Rh2O3(II)-type aluminum(III) oxide, vacancy on the Al sublattice by r²SCAN with HSE06 band edges → PL FWHM (300 K, electron capture, initial charge -2) 0.82 eV
HfMoGe (Pnma), (100) surface, 3.5 Å film by HSE12s → theoretical E$_{gap}$ 0.00 eV
Ca2 O4 Pt1 (Pbam), valence-band holes by HSE06 with spin–orbit coupling → Seebeck coefficient at 600 K and a carrier concentration of 1e+18 cm⁻³ 738 μV K⁻¹, Seebeck coefficient at 600 K and a carrier concentration of 1e+19 cm⁻³ 540 μV K⁻¹, Seebeck coefficient at 600 K and a carrier concentration of 1e+20 cm⁻³ 343 μV K⁻¹, Seebeck coefficient at 600 K and a carrier concentration of 1e+21 cm⁻³ 157 μV K⁻¹
Mo1 S1 Se2 Te1 W1 (P3m1) by r²SCAN+rVV10 → stiffness matrix element C$_{11}$ 187 GPa, stiffness matrix element C$_{12}$ 46.9 GPa, stiffness matrix element C$_{13}$ 11.5 GPa, stiffness matrix element C$_{33}$ 50.2 GPa, stiffness matrix element C$_{44}$ 15.9 GPa, stiffness matrix element C$_{14}$ -0.1 GPa